anorpiment (diarsenic trisulfide) (space group P1̄) by r²SCAN+rVV10 → density 3.32 g/cm³, energy above competing phases 6 meV/atom, cohesive energy 3.22 eV/atom [measured: As2S3 (phase not stated): density 3490 kg/m³, or 3.49 g/cm³, cohesive energy 3.32 eV per atom (heats of formation)]
TiIrRhGa (space group I-4m2) by DFT (PBEsol) → formation energy -0.85 eV per atom
ScMoF₆ (space group Fm3̄m) by r²SCAN+U shifted to the HSE06 gap → onset of direct absorption at 10 per μm 4.49 eV, direct absorption at 589 nm 0.00 per μm, efficiency of an ideal solar cell 0.5 μm thick by direct absorption 0.0 %
Ba2AgZn (space group Amm2) by r2SCAN meta-GGA → volume 36.0 Å³ per atom
KS₂O₃ (potassium tetrathionate) (space group Cc), Cl_O, on the 4a site, fractional coordinates 0.12, 0.06, 0.44 by r²SCAN with HSE06 band edges → transition level above valence band (0/-1) 2.81 eV, transition level below conduction band (0/-1) 2.31 eV
α-cristobalite germanium oxide (space group P4₁2₁2), (100) in-plane biaxial strain of +2.4% by HSE06 hybrid DFT → mean electron effective mass 0.46 electron masses
double perovskite Ba₂ScOsO₆ by r2SCAN meta-GGA → quadrupole coupling size (Sc) 1.09 MHz, highest NQR line (Sc) 0.233 MHz, field gradient Vzz (O) 6.22 ×10²¹ V/m², field gradient's asymmetry (O) 0.05, quadrupole coupling size (O) 3.85 MHz, highest NQR line (O) 1.15 MHz
Ba4AsI5 (space group C2/m) by r²SCAN+rVV10 shifted to the HSE06 gap → calculated onset above band gap 0.03 eV, onset of direct absorption at 10 per μm 2.81 eV, direct absorption at 589 nm 0.00 per μm, efficiency of an ideal solar cell 0.5 μm thick by direct absorption 15.9 %
C4H7BrINTe2 (space group Cc), +1% uniaxial strain along [001] by r2SCAN meta-GGA (remark: doubtful) → mean electron effective mass 2.68 electron masses
Bi₇Cu₁₆MnO₃₂ (space group C2) by r²SCAN+U → shear modulus 48 GPa, Young's modulus 128 GPa
Cs₃MnH₅ (space group I4/mcm) by r2SCAN meta-GGA → field gradient Vzz (Mn) -1.21 ×10²¹ V/m², field gradient's asymmetry (Mn) 0.00, quadrupole coupling size (Mn) 9.63 MHz, highest NQR line (Mn) 2.89 MHz
Sn₂GeSi (space group P4̄m2), -1.5% biaxial strain parallel to (001), zero out-of-plane strain by revTPSS → energy relative to the unstrained cell 5.220 meV/atom, mean in-plane stress, positive in tension -2.078 GPa
MgAuZn₁₁ (space group C2/m) by r2SCAN meta-GGA → nearest neighbours (Zn–Zn) 2.51 Å, nearest neighbours (Au–Zn) 2.61 Å, nearest neighbours (Mg–Zn) 3.06 Å
C₃H₇ClFN (space group P2₁/c) by r²SCAN+rVV10 → mean Bader basin volume (C) 7.8 Å³, mean Bader basin volume (H) 4.7 Å³, mean Bader basin volume (N) 11.0 Å³, mean Bader basin volume (Cl) 32.6 Å³, mean Bader basin volume (F) 14.8 Å³
BaMg4Sn2 (space group P42/mnm), (100) surface, ending in half a plane of Ba over Mg by r2SCAN meta-GGA → surface energy 0.78 J/m²
Ag₂NiCrF₇ weberite by r²SCAN+U → rms displacement along one axis at 0 K (Ag) 0.050 Å, rms displacement along one axis at 0 K (Ni) 0.042 Å, rms displacement along one axis at 0 K (Cr) 0.038 Å, rms displacement along one axis at 0 K (F) 0.066 Å
Cr₂ReC (space group R3̄m), nonmagnetic calculation by r2SCAN meta-GGA → formation energy 0.08 eV per atom
In3GaPSb3 (space group R3m), Te substituting for P, 1 in 4 by r2SCAN meta-GGA → lattice constant a 4.506 Å, lattice constant c 43.86 Å, mean distance from the doped site to its 4 nearest neighbours 2.953 Å, change in volume per atom 3.048 %
MgNbFe2P2 (space group P4/nmm) by r2SCAN meta-GGA → shear modulus 63 GPa, Young's modulus 163 GPa
SmLuS₃ (space group Cmcm) by r2SCAN meta-GGA → nearest neighbours (Lu–S) 2.61 Å, nearest neighbours (Sm–S) 2.75 Å
trigonal La₂O₃ (0001)/cubic HfO₂ (111) by r²SCAN+rVV10 → work of separation 1.41 J/m², shortest distance across 1.95 Å, interface dipole -1.11 eV
CaAg2Te2 (space group P-3m1) by r²SCAN+rVV10 shifted to the HSE06 gap → calculated onset above band gap 0.13 eV, onset of direct absorption at 10 per μm 2.93 eV, direct absorption at 589 nm 2.9 per μm, efficiency of an ideal solar cell 0.5 μm thick by direct absorption 23.0 %
LiRuBi2O6 (space group R3) by SevenNet-l3i5 (machine-learned potential) (remark: not the ground state) → lowest optical phonon at the zone centre (negative if imaginary) 77.07 cm⁻¹
Ba₂NiTaO₆ (space group Fm3̄m) by HSE06 hybrid DFT → calculated gap of one spin 4.21 eV
Ga₂AlAsSe₃ (space group Cm) by r²SCAN and r²SCAN+rVV10 (remark: signs depend on the cell's orientation) → ions' part of the Pockels coefficient (r42) 0.07 pm/V, ions' part of the Pockels coefficient (r23) -0.05 pm/V, ions' part of the Pockels coefficient (r31) 0.19 pm/V, ions' part of the Pockels coefficient (r53) -0.02 pm/V, ions' part of the Pockels coefficient (r11) 0.90 pm/V, ions' part of the Pockels coefficient (r33) 0.09 pm/V
Gd₂Li₂In (space group P4/mbm) by HSE12s → density of states within about 0.2 eV of the Fermi level 0.492 states/eV per atom, spin polarisation near the Fermi level -21.58 %, largest spin moment on one atom 7.533 μB
TeSe (space group I4/mmm) by r²SCAN+rVV10 → field gradient Vzz (Te) 3.80 ×10²¹ V/m², field gradient's asymmetry (Te) 0.00, field gradient Vzz (Se) -35.9 ×10²¹ V/m², field gradient's asymmetry (Se) 0.00
Y₆Ir₅ (space group Immm) by r2SCAN meta-GGA → net magnetic moment 0.00 μB per atom
cubic indium(III) phosphide (space group F4̄3m), Pᵢ by r²SCAN+rVV10 with HSE06 band edges → unpaired electrons (charge +3) 0.00, unpaired electrons (charge +2) 1, unpaired electrons (charge +1) 0.00, unpaired electrons (charge 0) 1, unpaired electrons (charge -1) 0.00
GaCr3HfSe8 (space group R3m) by r2SCAN meta-GGA → nearest neighbours (Ga–Se) 2.44 Å, nearest neighbours (Cr–Se) 2.48 Å, nearest neighbours (Hf–Se) 2.54 Å
Cs₄ZnO₃ (space group P2₁/c) by r²SCAN+rVV10 → bulk modulus 28 GPa
Nd₄O₄Se₃ (space group Amm2), holes by HSE06 hybrid DFT → highest power factor over relaxation time (300 K) 48 ×10¹⁰ W/(m K² s), highest power factor over relaxation time (600 K) 90 ×10¹⁰ W/(m K² s), highest power factor over relaxation time (900 K) 110 ×10¹⁰ W/(m K² s)